DFT results

[r2SCAN+rVV10 and r2SCAN] Hg3Se2Cl2 [I213] (remark: signs depend on the cell's orientation): piezoelectric stress coefficient (e14) = -0.22 C/m²
[r2SCAN+rVV10 and r2SCAN] CaB2N2H10 [C2] (remark: signs depend on the cell's orientation): piezoelectric stress coefficient (e34) = 0.08 C/m², piezoelectric stress coefficient (e36) = 0.13 C/m²
[r²SCAN] Ti2RuPdSb2 [I-42d] (remark: signs depend on the cell's orientation): piezoelectric stress coefficient (e14) = 0.99 C/m², piezoelectric stress coefficient (e36) = 1.16 C/m²
[r2SCAN+rVV10 and r2SCAN] SrAl2Te4 [I422] (remark: signs depend on the cell's orientation): piezoelectric stress coefficient (e14) = -0.08 C/m²
[r²SCAN] AgAlSeS [Cc] (remark: signs depend on the cell's orientation): piezoelectric stress coefficient (e11) = -0.06 C/m², piezoelectric stress coefficient (e12) = 0.03 C/m², piezoelectric stress coefficient (e13) = 0.02 C/m², piezoelectric stress coefficient (e15) = -0.30 C/m², piezoelectric stress coefficient (e24) = 0.32 C/m², piezoelectric stress coefficient (e26) = 0.04 C/m²
[r²SCAN] SrAlSiH [P3m1] (remark: signs depend on the cell's orientation): piezoelectric stress coefficient (e15) = 0.07 C/m², piezoelectric stress coefficient (e22) = 0.30 C/m², piezoelectric stress coefficient (e31) = -0.13 C/m², piezoelectric stress coefficient (e33) = -0.62 C/m²
[r²SCAN] NaMg4(AsO4)3 [I-42d] (remark: signs depend on the cell's orientation): piezoelectric stress coefficient (e14) = -0.17 C/m², piezoelectric stress coefficient (e36) = -0.13 C/m²
[r2SCAN+rVV10 and r2SCAN] Ag2MgSiTe4 [I-42m] (remark: signs depend on the cell's orientation): piezoelectric stress coefficient (e14) = -0.09 C/m², piezoelectric stress coefficient (e36) = -0.15 C/m²
[r2SCAN+rVV10 and r2SCAN] CaAg2SnS4 [I-42m] (remark: signs depend on the cell's orientation): piezoelectric stress coefficient (e14) = -0.29 C/m², piezoelectric stress coefficient (e36) = -0.59 C/m²
[r²SCAN] CuSc5Se8 [F-43m] (remark: signs depend on the cell's orientation): piezoelectric stress coefficient (e14) = 0.03 C/m²